When CsCNS (Pnma) is calculated with r2SCAN, the cell volume V is 427.3 Å³, the number of formula units Z is 4 and the volume per atom is 26.70 Å³.

When dibarium germanate (I4/mmm) is calculated with BEEF-vdW, the cell volume V (Z = 2) is 216.7 Å³ and the volume per atom is 15.48 Å³.